formula  space group  functional  result
AlGa₃In₂N₆  P31m, no. 157  GGA-PBEsol  volume of the unit cell (12 atoms) 149.6 Å³
Ag₂AlBiO₄  P2/m, no. 10  GGA-PBEsol  unit cell volume (8 atoms) 112.8 Å³; volume per atom 14.11 Å³
β-Sn3N4  P63/m  revPBE+D3(BJ)  unit-cell volume (Z = 2) 240.1 Å³
Cu₂RbS₄V  Ama2, no. 40  rVV10  conventional cell volume 727.4 Å³; number of atoms in the cell 32